Simulation summary

At the r2SCAN meta-GGA level, cubic NiCdBi [F4̄3m] shows a magnetic moment per formula unit of 0.00 μB.

According to r2SCAN meta-GGA, tetragonal CoRh₂Ir₂ [I4/mmm] (remark: the magnetic order is undecided) has a net magnetic moment of 2.08 μB per formula unit.

At the r2SCAN meta-GGA level, orthorhombic Gd₂AuGe [Amm2] shows a magnetic moment of 14.69 μB/formula unit.

According to vdW-DF-cx, tetragonal Ta₃Si₂ [P4/mbm] has a total spin moment of 0.00 μB per formula unit.

At the r2SCAN+rVV10 level, hexagonal BaSn₃O₄ [P6̄2c] shows a magnetic moment of 0.00 μB per formula unit.

At the r2SCAN+D3 level, monoclinic (COS)(CO₂)₈ [Cm] shows a magnetic moment of 0.00 μB/formula unit.

According to PBE+U, monoclinic NaNiGe₂O₆ [C2/c] (remark: another spin order may be lower) has a magnetic moment of 1.0 μB per formula unit.

At the DFT-LDA level, NiCN2 [R-3m] shows a total spin moment of 0.00 μB per formula unit.

At the HSE06 hybrid DFT level, monoclinic wolframite-type CuWO₄ (remark: not the ground state) shows a net magnetisation of 1.00 μB per formula unit.

At the r2SCAN+rVV10 level, cubic KAg₃Ge₄Si₃S₁₂ [P4̄3n] shows a total spin moment per formula unit of 0.00 μB.

According to r2SCAN+rVV10, tetragonal CdAs₄ [P4₁2₁2] has a net magnetic moment of 0.00 μB per formula unit.

At the HSEsol level, trigonal RbTh₂P₃ [P3̄m1] shows a magnetic moment per formula unit of 0.00 μB.

According to LDA (VWN), tetragonal UPt₂Si₂ [I4/mmm] has a magnetic moment per formula unit of 0.00 μB.

According to r2SCAN meta-GGA, Sc14HfIn [P4/mmm] has a total magnetic moment per formula unit of 0.00 μB.

According to DFT (PBEsol), tetragonal PrCrO₄ [I4₁/amd] (remark: other calculations of this phase find no net moment) has a total spin moment of 3.0 μB/formula unit.

According to r2SCAN meta-GGA, Sm4Fe3PdO12 [P-1] (remark: 4f moments left out) has a magnetic moment of 1.0 μB per formula unit.

At the r2SCAN+rVV10 level, orthorhombic Li₂Ti₃Fe₂Co₂Ge₃ [Imm2] shows a total magnetic moment of 0.00 μB per formula unit.

According to r2SCAN meta-GGA, orthorhombic VPt₂ [Cmcm] has a magnetic moment per formula unit of 0.00 μB.

According to HSE06 hybrid DFT, CaBi2Te4 [R-3m] has a total spin moment of 0.00 μB/formula unit.

According to r2SCAN meta-GGA, orthorhombic Sc₃Ni₄Si₄ [Immm] has a net magnetisation of 0.00 μB per formula unit.

At the DFT (PBEsol) level, Ca3Ni8Pt [R-3m] (remark: the magnetic order is undecided) shows a total magnetic moment per formula unit of 0.00 μB.

At the r2SCAN meta-GGA level, tetragonal Tc₂FeGa₃ [P4/mmm] shows a net magnetic moment of 0.00 μB/formula unit.

At the SCAN level, rutile VO₂ [P4₂/mnm] shows a total magnetic moment of 1.00 μB/formula unit.

According to r2SCAN meta-GGA, monoclinic CrMn₈Ni₉Al₁₈ [C2/m] has a magnetic moment of 24.45 μB/formula unit.

According to SCAN, L10 MnPd has a magnetic moment per formula unit of 0.00 μB.

According to r2SCAN meta-GGA, orthopyroxene MgGeO₃ has a magnetic moment of 0.00 μB per formula unit.

According to DFT (PBEsol), WMn [Cmm2] (remark: another spin order may be lower) has a total magnetic moment of 1.20 μB/formula unit.

According to PBE0, cubic Cs₂PbCdF₆ [Fm3̄m] has a total magnetic moment per formula unit of 0.00 μB.

At the DFT (PBE) level, Heusler Ru₂FeSi shows a net magnetisation of 3.87 μB per formula unit.

According to r2SCAN meta-GGA, half-Heusler HfRuSb has a net magnetic moment of 0.00 μB per formula unit.

At the HSE06 hybrid DFT level, Pb2SbCl [R-3m] shows a total magnetic moment per formula unit of 0.00 μB.

At the r2SCAN meta-GGA level, tetragonal Cr₂Th₃N₆ [I4/mmm] shows a net magnetic moment of 0.00 μB per formula unit.